Computed values

| crystal | space group | theory | depth of absorption at 30.4 nm by TDDFT [nm] | depth of absorption at 58.4 nm by TDDFT [nm] | reflectance at 30.4 nm by TDDFT [%] | reflectance at 58.4 nm by TDDFT [%] |
|---|---|---|---|---|---|---|
| AlAuTi | P6$_{3}$/mmc, no. 194 | DFT-r2SCAN | 10.3 | 12.6 | 1.42 | 6.7 |
| Al$_{2}$CS | I-42d, no. 122 | DFT-r2SCAN | 119.0 | 25.8 | 0.34 | 10.3 |